First-principles data

According to GFN1-xTB (tight binding), anatase TiO₂ has a unit cell volume (12 atoms) of 122.1 Å³.
At the r²SCAN+U+rVV10 level, KNa₂ScAl₂V₈Si₁₄O₄₆ (space group #1) shows a cell volume of 1271 Å³ and a number of formula units Z of 1.
According to r²SCAN, MnIn₂Al₆ (space group #190) has a unit cell volume of 323.6 Å³, a number of formula units Z of 2 and a volume per atom of 17.98 Å³.
At the r²SCAN level, Mg₄La₂AlInO₂ (space group #139) shows a cell volume (20 atoms) of 410.7 Å³.
At the r²SCAN level, TiRuPdPt (space group Pmmm) shows a cell volume of 57.98 Å³ and a number of formula units Z of 1.
At the r²SCAN level, HfTiO₄ (space group #141) shows a unit-cell volume of 289.9 Å³, a number of atoms in the cell of 24 and a volume per atom of 12.08 Å³.
According to r²SCAN, SiC (space group P-4m2) has a cell volume V (8 atoms) of 84.43 Å³ and a volume per atom of 10.55 Å³.
According to LDA, PdCu₂In₂ (space group #166) has a unit cell volume (hexagonal axes) of 231.3 Å³ and a number of formula units Z of 3.
According to SOGGA11, Cu₆ZnGa (space group #187) has a unit cell volume of 106.2 Å³ and a number of formula units Z of 1.
At the r²SCAN level, GeSnO₄ (space group #5) shows a cell volume of 455.0 Å³ and a number of formula units Z of 4.
At the GGA-PBEsol level, Ca₂Mg₄PBi₃ (space group #156) shows a volume of the conventional unit cell (10 atoms) of 272.6 Å³ and a volume per atom of 27.26 Å³.
At the GGA-PBEsol level, Sr2HfS4 (space group Pbam) shows a unit cell volume of 337.1 Å³, a number of formula units Z of 2 and a volume per atom of 24.08 Å³.
At the GGA-PBEsol level, BaCuZnGe2 (space group I-4m2) shows a cell volume V (Z = 2) of 200.2 Å³ and a volume per atom of 20.02 Å³.
At the r²SCAN level, Pu₂Te₄O₁₁Cl₂ (space group #2) shows a volume of the conventional unit cell (Z = 2) of 708.7 Å³ and a volume per atom of 18.65 Å³.
According to GGA-PBE, RbLiNb₂O₆ (space group #155) has a volume of the conventional unit cell (hexagonal axes) of 381.2 Å³ and a number of atoms in the cell of 30.
At the SevenNet-l3i5 (machine-learned potential) level, HHgOF (space group #62) shows a unit cell volume of 223.5 Å³ and a number of atoms in the cell of 16.